Within HISS, hexagonal YRh2Sn (P63/mmc, no. 194) is found to have a density of states within about 0.4 eV of the Fermi level of 0.483 states/eV per atom.
monoclinic BaMg2Al2N4 (Cm, no. 8) was studied in r2SCAN meta-GGA, where its r2SCAN gap without the coupling equals 2.65 eV.
Within r2SCAN meta-GGA, Heusler Rh2MnGe is found to have an electrons per atom (filled shells, Rh 4d) of 8.4, a band centre from the Fermi level (filled shells, Rh 4d) of -3.31 eV, an electrons per atom (filled shells, Mn 3d) of 5.6, a band centre from the Fermi level (filled shells, Mn 3d) of -3.12 eV, an electrons per atom (filled shells, Ge 4s) of 1.4 and a band centre from the Fermi level (filled shells, Ge 4s) of -10.26 eV.
Within r2SCAN meta-GGA, Cu2MgSiSe4 (Pmn21) is found to have an electronic permittivity by r2SCAN of 7.04.
Within r2SCAN meta-GGA, La2InAl5 (Amm2) is found to have a width of hyperbolic range of 0.00 eV and a mean interband ε2 from 800 to 2500 nm of 38.
The (11-20) surface of Mn6PtSi (P-6m2) was studied in r2SCAN meta-GGA, where its work function equals 3.81 eV.
CuScZrSe4 (Imma) (at 300 K) was studied in r2SCAN meta-GGA, where its frequency below which heat is carried in 100 nm grains (50%) equals 46 cm-1 and its frequency below which heat is carried in 100 nm grains (90%) equals 141 cm-1.
Within r²SCAN+rVV10, 1L Sb2Te3 contacted by AuAl2(111) is found to have a unrelaxed work of separation of 0.803 J/m², a spacing of 2.72 Å and a work function of the contact of 4.44 eV.
Within HSE06 hybrid DFT, tetragonal Al3BN2P2 (P-4m2, no. 115) (+0.8% (001) biaxial strain) is found to have a lowest optical phonon at the zone centre (negative if imaginary) of 185.3 cm⁻¹.
cubic TiMnRhSi (F-43m, no. 216) was studied in HSE06 hybrid DFT, where its calculated least direct gap equals 1.78 eV and its calculated band gap with spin-orbit coupling equals 1.35 eV.
D024 ZrPd3 (P63/mmc) was studied in DFT (PBEsol), where its density of states within about 0.4 eV of the Fermi level equals 0.194 states/eV per atom.
Within r2SCAN meta-GGA, tetragonal LaAu2O4 (I41/a, no. 88) is found to have a density of 10.05 g/cm³, a mean distance to the nearest neighbour of 2.146 Å, a lattice constant a of 6.152 Å, a lattice constant c of 10.43 Å and a mean distance from the Au site to its 4 nearest neighbours of 2.086 Å.
Within r2SCAN meta-GGA, monoclinic Li4SnIrO6 (C2, no. 5) is found to have a volume of 9.6 Å³/atom.
N-type carriers in monoclinic Ca2BiScO6 (P21/c, no. 14) was studied in r²SCAN + spin-orbit coupling, where its highest power factor over relaxation time (300 K) equals 8.5 ×10¹⁰ W/(m K² s), its highest power factor over relaxation time (600 K) equals 26 ×10¹⁰ W/(m K² s) and its highest power factor over relaxation time (900 K) equals 43 ×10¹⁰ W/(m K² s).
monoclinic Rh7Sn3 (C2/m, no. 12) was studied in r2SCAN meta-GGA, where its resistivity times mean free path along worst axis equals 26.4 ×10⁻¹⁶ Ω m².
A Ni-on-In substitution (Ni(In)) in rhombohedral CdInAsS (R3m, no. 160) was studied in r²SCAN+rVV10 with HSE06 band edges, where its unpaired electrons (charge -1) equals 2.